First-principles data

Task: estimate the DFT-r2SCAN result for hexagonal SrLiAs (space group P6₃/mmc, No. 194).
Answer: unit cell volume 143.1 Å³ and number of atoms in the cell 6

Task: estimate the DFT-r2SCAN result for Ga2SSeTe (space group Cm).
Answer: unit cell volume (Z = 2) 266.7 Å³ and volume per atom 26.67 Å³